| formula | symmetry | system | method | lattice thermal conductivity (a) [W/(m K)] | lattice thermal conductivity (b) [W/(m K)] | lattice thermal conductivity (c) [W/(m K)] |
|---|---|---|---|---|---|---|
| Ba3MnHf2O9 | P-3m1 | at 600 K | r2SCAN+U | 4.0 | 4.0 | 4.0 |